First-principles data

Task: estimate the r2SCAN+rVV10 result for TaPt₅ (space group Cmmm).
Answer: unit cell volume 184.5 Å³ and number of formula units Z 2